When CaPt2Ge2 (space group P4/nmm) is calculated with DFT (r2SCAN), the volume is 18.8 Å³/atom.
When a neutral Sb vacancy in LaYAsSb (space group R3m) (28-atom cell, from the pure elements) is calculated with PET-OMat-S (machine-learned potential), the formation energy is 2.47 eV.
We ran DFT (r2SCAN) on Ti2Ga on 4H-SiC(0001) and found that its interface energy is 1.40 J/m².
When the La-Pd-In compound LaPd₂In (space group P6₃/mmc, hexagonal) is calculated with DFT (r2SCAN), the plasma frequency is 4.76 eV, the rms Fermi velocity is 6.24 ×10⁵ m/s, the resistivity times mean free path is 14.2 ×10⁻¹⁶ Ω m², the lowest plasma frequency is 3.56 eV, the highest plasma frequency is 5.26 eV and the resistivity times mean free path along best axis is 11.9 ×10⁻¹⁶ Ω m².
We ran DFT (r2SCAN) on the Ni-Rh-Ir compound Ni₂Rh₅Ir₂ (space group P-1, triclinic) and found that its resistivity times mean free path along worst axis is 8.32 ×10⁻¹⁶ Ω m² and its spin polarisation of current is -31 %.
When C₂₆H₂₈N₄O₁₀ (space group P-1, triclinic) is calculated with r²SCAN+rVV10, the nearest neighbours (H–O) is 1.02 Å, the nearest neighbours (C–H) is 1.08 Å, the nearest neighbours (C–O) is 1.22 Å, the nearest neighbours (C–N) is 1.33 Å and the nearest neighbours (C–C) is 1.38 Å.
When Al₂PSb (space group P-4m2, tetragonal) (+1% biaxial strain in the (110) plane) is calculated with PBEsol+D3, the calculated band gap is 0.53 eV.
We ran r²SCAN+U on Li₆CoO₄ (lithium cobalt oxide) (space group P4₂/nmc, tetragonal) and found that its Neel temperature is 2.8 K, its mean field temperature is 4.0 K, its Curie Weiss temperature is -3.7 K, its magnon bandwidth is 0.69 meV and its fastest magnon speed is 0.34 km/s.
When holes in skippenite (Bi₂TeSe₂) is calculated with r²SCAN + SOC (remark: The undoped crystal's own electrons and holes change the coefficient by 10 μV/K or more up to 10¹⁹ per cm³ at 300 K, up to 10²⁰ at 600 K and up to 10²⁰ at 900 K, and the second set's often at heavier doping and lower temperature too. Those values, of which some even have their sign reversed, hang on the gap, and on giving electrons and holes the same relaxation time. r2SCAN usually makes a gap too narrow. HSE06 gives these bands a gap of 0.19 eV), the Seebeck coefficient at 900 K (doping 1e+20 per cm³) is 221 μV/K and the Seebeck coefficient at 900 K (doping 1e+21 per cm³) is 165 μV/K.
We ran r²SCAN+SOC on substitutional lithium on the copper site in Ca-Cu compound Ca₄Cu (space group P-1, triclinic) (1 in 6) (remark: doubtful: it includes the strain energy of another functional's geometry) and found that its substitution energy is 0.34 eV.
We ran hybrid DFT (HSE06) on Sr₃Zn₂Sc₂As₂O₅ (space group I4/mmm, tetragonal) and found that its calculated least direct gap is 1.53 eV and its calculated band gap with spin-orbit coupling is 1.43 eV.
We ran BEEF-vdW on the Ta-V-Rh compound TaV₅Rh₂ (space group P-4m2, tetragonal) (+2% biaxial strain in the (001) plane) and found that its energy relative to the unstrained cell is 14.98 meV/atom and its mean in-plane stress, positive in tension is 8.337 GPa.
We ran DFT (r2SCAN) on CaCoIrB2 (space group I-4m2) and found that its field gradient Vzz (Ca) is -3.45 ×10²¹ V/m², its field gradient's asymmetry (Ca) is 0.00, its quadrupole coupling size (Ca) is 3.40 MHz, its highest NQR line (Ca) is 0.729 MHz and its field gradient's asymmetry (Co) is 0.00.
We ran DFT (r2SCAN) on Al₂(SeO₄)₃ (aluminum selenate) (space group Pbcn, orthorhombic) and found that its mean Bader charge (Al) is 2.63 e, its mean Bader charge (Se) is 3.15 e and its mean Bader charge (O) is -1.23 e.
When Ca2Mg3Si4 (space group C2/m) is calculated with DFT (r2SCAN) (remark: metallic, and in good metals electrons carry most of the heat), the bulk over shear modulus is 1.68, the longitudinal sound speed is 6.74 km/s, the transverse sound speed is 3.88 km/s, the mean sound speed is 4.31 km/s, the Debye temperature is 462 K and the minimum lattice thermal conductivity is 1.0 W/(m K).
When C₁₄H₁₈CoN₁₂O₈ (space group P-1, triclinic) is calculated with r²SCAN+rVV10, the elastic constant (C45) is -6.4 GPa, the elastic constant (C46) is -1.2 GPa and the elastic constant (C56) is 2.7 GPa.